## Hf$_2$Ge$_2$SeS (No. 99)
PET-OMat-S (machine-learned potential) results
cell volume (6 atoms): 109.8 Å³

## Ca$_2$Nd$_2$Sn$_2$O (No. 139)
PBEsol results
unit cell volume: 383.0 Å³
number of formula units Z: 2
volume per atom: 27.36 Å³

## SnTe (No. 63)
r²SCAN+rVV10 results
cell volume V (8 atoms): 303.3 Å³

## HfSnSe$_4$ (No. 12)
HSE06+D3(BJ) results
unit cell volume: 290.5 Å³
number of formula units Z: 2

## GaH$_2$(NH$_2$) (No. 38)
HSE06+D3 results
conventional cell volume: 118.7 Å³
number of atoms in the cell: 12

## CsCuVN2 (P-4m2)
SevenNet-0 (machine-learned potential) results
volume of the conventional unit cell: 85.11 Å³
number of atoms in the cell: 5

## Mg$_2$SCl$_2$ (No. 166)
r²SCAN+D3(BJ) results
unit cell volume (hexagonal axes): 299.3 Å³
number of formula units Z: 3

## Pb$_2$Mg$_2$SSe$_3$ (No. 99)
r2SCAN results
unit cell volume: 198.2 Å³
number of formula units Z: 1
volume per atom: 24.78 Å³

## POF$_3$ (No. 164)
r²SCAN+rVV10 results
volume of the conventional unit cell: 139.3 Å³
number of atoms in the cell: 10

## MgAl2Nb6C3 (Cm)
r2SCAN results
cell volume: 358.5 Å³
number of atoms in the cell: 24

## NaYF$_4$ (No. 125)
r2SCAN results
unit cell volume (12 atoms): 157.4 Å³

## InSbSe$_4$ (No. 13)
rVV10 results
volume of the conventional unit cell (Z = 2): 330.0 Å³
volume per atom: 27.50 Å³

## Al$_2$Ge (No. 51)
r2SCAN results
cell volume: 334.4 Å³
number of atoms in the cell: 18

## Cs$_2$RbAu(N$_3$)$_2$ (No. 12)
r²SCAN+rVV10 results
volume of the conventional unit cell (Z = 4): 895.6 Å³
volume per atom: 22.39 Å³

## CeOS (No. 156)
MACE-MPA-0+D3(BJ) (machine-learned potential) results
conventional cell volume: 176.4 Å³
number of atoms in the cell: 9

## MoPtGe (No. 62)
r2SCAN results
unit-cell volume: 182.5 Å³
number of atoms in the cell: 12

## Sm3GaS6 (Cmc21)
r2SCAN results
conventional cell volume: 964.0 Å³
number of formula units Z: 4

## InGaSe2 (P4/ncc)
rev-vdW-DF2 results
volume of the unit cell: 413.3 Å³
number of formula units Z: 4

## MgTlCl$_3$ (No. 221)
SevenNet-0 (machine-learned potential) results
cell volume V: 127.9 Å³
number of formula units Z: 1

## Ti3S2O4 (C2/m)
HSE06+D3(BJ) results
unit cell volume (18 atoms): 259.8 Å³

## MnZrTaO6 (P42nm)
r²SCAN+U results
volume of the conventional unit cell (Z = 2): 211.9 Å³

## Ag$_3$Ga$_2$ (No. 164)
MS-B86bl results
unit cell volume (Z = 1): 90.45 Å³
volume per atom: 18.09 Å³

## hcp Mg
PBE results
unit cell volume (2 atoms): 45.77 Å³

## NbCoB$_2$ (No. 62)
PBE results
unit cell volume (Z = 4): 154.6 Å³